Pd2AuGa8 (C2/m)
functional: r²SCAN
ε″ (interband, 0.5 eV): 67
ε″ (interband, 0.75 eV): 59
ε″ (interband, 1 eV): 57
ε″ (interband, 1.25 eV): 58
ε″ (interband, 1.5 eV): 49
ε″ (interband, 2 eV): 37

AgSc2S4 (Fd-3m)
functional: r²SCAN
ε″ (interband, 0.5 eV): 30
ε″ (interband, 0.75 eV): 12
ε″ (interband, 1 eV): 4.7
ε″ (interband, 1.25 eV): 2.5
ε″ (interband, 1.5 eV): 1.4
ε″ (interband, 2 eV): 1.2